Simulation summary

chalcopyrite ZnSiAs₂ by HSE06+D3 -> volume 21 Å³/atom
ZnMn₃Te₄ (space group R3m) by r2SCAN (remark: not the ground state) -> hole mass (harmonic mean over directions) 0.254 m_e, largest spin moment on one atom 4.630 μB
Ta₃S₄ (space group C2/m) by HSE06 -> calculated band gap 0.0 eV
Sc₆Sn₂O (space group Fm-3m) by r2SCAN -> unscreened plasma energy of free electrons 2.58 eV, lowest plasmon 13.97 eV, sunlight absorbed by an opaque piece 51 %, daylight through a 10 nm film 37 %, mean interband ε2 from 800 to 2500 nm 32
La₂Au₂SnSi (space group P3m1) by r2SCAN -> electrons per atom (filled shells, La 5d) 2.0, band centre from the Fermi level (filled shells, La 5d) -2.75 eV, electrons per atom (filled shells, La 4f) 0.2, band centre from the Fermi level (filled shells, La 4f) -1.98 eV, electrons per atom (filled shells, Au 5d) 9.5, band centre from the Fermi level (filled shells, Au 5d) -5.27 eV
orthorhombic CsAgCl₂, cadmium at the silver position, Δμ at the growth limit of lowest defect ΔH_f by r²SCAN+rVV10 with HSE06 band edges -> formation energy with Fermi level at valence band top (charge +1) -0.64 eV, formation energy with Fermi level at valence band top (charge -1) 5.15 eV
Mg₂LiAlSe₄ (space group I-42m) by MACE-MPA-0+D3(BJ) (machine-learned potential) -> volume 24 Å³/atom
Ta₃In gate on a-Al₂O₃ by r²SCAN with HSE06 band edges (remark: a learned potential made the glass; doubtful) -> hole barrier 4.27 eV
La2Ti3O9 (space group P-1), electrons by HSE06 + SOC -> Seebeck coefficient at 600 K (doping 1e+18 per cm³) -710 μV/K, Seebeck coefficient at 600 K (doping 1e+19 per cm³) -511 μV/K, Seebeck coefficient at 600 K (doping 1e+20 per cm³) -312 μV/K, Seebeck coefficient at 600 K (doping 1e+21 per cm³) -105 μV/K
Tl₂SrGeO₄ (space group Pmn2₁) by r²SCAN+rVV10 -> energy above hull 67 meV/atom, cohesive energy 4.56 eV/atom, density 6.62 g/cm³, formation energy with spin-orbit coupling -1.766 eV/atom
Y₂Rh₂Au (space group Cmmm) by r2SCAN -> net moment 0.0 μB/atom
Sr2CaMgZn2N4 (space group Amm2) by HSE06 -> mean electron mass 0.27 m_e
Co2TiGe (space group Fm-3m) by r2SCAN -> volume 12 Å³/atom
SrCu₂O₂ (space group I4₁/amd) by PBEsol -> mean electron mass 0.30 m_e
ZrMoN (space group P4/nmm) by r2SCAN -> absorption of a small sphere in water (400 to 700 nm) 11 μm²/μm³, absorption of a small sphere in water (700 to 1350 nm) 6.8 μm²/μm³
Ra₃TcO₆ (space group C2/m) by r2SCAN -> field gradient Vzz (Tc) 8.43 ×10²¹ V/m², field gradient's asymmetry (Tc) 0.10, quadrupole coupling size (Tc) 26.3 MHz, highest NQR line (Tc) 4.38 MHz
Nb₁₅In (space group Pm-3m) by r2SCAN -> volume 18 Å³/atom
In₄SbSe₃ (space group I4/mmm) by LDA (remark: doubtful: it includes the strain energy of another functional's geometry) -> energy of formation -0.4 eV/atom
wurtzstannite Cu₂ZnGeS₄, 300 K by r2SCAN -> frequency below which heat is carried (50%) 41 cm-1, frequency below which heat is carried (90%) 70 cm-1
DyP (space group Fm-3m), holes by r²SCAN + SOC (remark: The undoped crystal's own electrons and holes change the coefficient by 10 μV/K or more up to 10²⁰ per cm³ at 300 K, up to 10²¹ at 600 K and up to 10²¹ at 900 K, and the second set's often at heavier doping and lower temperature too. Those values, of which some even have their sign reversed, hang on the overlap, and on giving electrons and holes the same relaxation time. r2SCAN can close a real gap. In the DFT code and without spin-orbit coupling, HSE06 gives these bands no gap) -> highest power factor over relaxation time (300 K) 0.91 ×10¹⁰ W/(m K² s), highest power factor over relaxation time (600 K) 3.8 ×10¹⁰ W/(m K² s), highest power factor over relaxation time (900 K) 8.2 ×10¹⁰ W/(m K² s)
Ti₅V(PO₄)₆ (space group P1) by r²SCAN+U -> field gradient Vzz (V) -6.59 ×10²¹ V/m², field gradient's asymmetry (V) 0.99, quadrupole coupling size (V) 8.29 MHz, highest NQR line (V) 1.59 MHz
CdZnO₂ (space group P-4m2) by r2SCAN -> field gradient Vzz (Cd) -6.36 ×10²¹ V/m², field gradient's asymmetry (Cd) 0.00, field gradient Vzz (Zn) 2.55 ×10²¹ V/m², field gradient's asymmetry (Zn) 0.00, quadrupole coupling size (Zn) 7.53 MHz, highest NQR line (Zn) 2.26 MHz
Ba2PtSb2 (space group C2/m) by r²SCAN+rVV10 -> absorption of a small sphere in water (400 to 700 nm) 17 μm²/μm³, absorption of a small sphere in water (700 to 1350 nm) 6.3 μm²/μm³
MgAlSb (space group R-3m) by r²SCAN+rVV10 -> net moment 0.0 μB/atom
Rb₃K₃CrI₈ (space group C2/m) by r²SCAN+U+rVV10 -> Curie temperature 1.5 K, mean field temperature 2.0 K, Curie Weiss temperature 2.0 K, magnon bandwidth 0.51 meV
fibrous red P, substitutional carbon, 2i Wyckoff site with reduced coordinates (0.04, 0.1, 0.35) by DD-RSH-CAM (remark: further charges may be stable) -> transition level above valence band (0/-1) 1.17 eV, transition level below conduction band (0/-1) 1.33 eV
Sr₂Ir₄InGa₃ (space group P-4m2) by r2SCAN -> states at the Fermi level 0.38 per eV per atom
W₂TeSe₃ (space group P3m1) by r²SCAN+rVV10 and r²SCAN -> hole Frohlich coupling 0.046, hole polaron binding 1.1 meV, hole polaron mass 0.97 m_e, mean longitudinal polar phonon 25 meV
K₂CaBr₄ (space group I4/mmm), lattice fixed to that of Rb₂CaBr₄ by DD-PBE0 -> calculated band gap 6.7 eV
Y₅AuTe₄ (space group I4/m) by r²SCAN+rVV10 -> states at the Fermi level per eV per atom of its element (Y 4d) 0.41, states at the Fermi level per eV per atom of its element (Au 5d) 0.045, states at the Fermi level per eV per atom of its element (Te 5s) 0.005, states at the Fermi level per eV per atom of its element (Te 5p) 0.049
TlMn₂Se₄ (space group P2/m) by r2SCAN -> free path beyond which half of the heat is carried at 300 K by the Boltzmann equation in r2SCAN 3.8 nm, share of the heat-carrying phonons' scattering that is by four-phonon collisions at 300 K by the Boltzmann equation in r2SCAN 21.1 %
Li5Zn2Ni3In5O15 (space group Cm) by r2SCAN -> volume 11 Å³/atom